DFT results

formula & space group & theory & result \\
\hline
Gd3Al5O12 & Ia-3d & DFT (r2SCAN) & formation energy -3.52 eV per atom \\
C21H12Cl2N2O3 & P-1 & r2SCAN+rVV10 & formation energy -0.11 eV per atom \\
V$_2$O$_3$F$_3$ & P1 & r2SCAN+U shifted to the HSE06 gap & refractive index at long wavelengths 2.03; electronic permittivity 4.11; refractive index at 589 nm 2.15; birefringence at long wavelengths 0.546; birefringence at 589 nm 0.737; Abbe number 8.1 \\
KBS$_2$ & R$\bar{3}$c & DFT (r2SCAN) & rms displacement along one axis at 298 K (K) 0.183 Å; rms displacement along one axis at 298 K (B) 0.153 Å; rms displacement along one axis at 298 K (S) 0.182 Å \\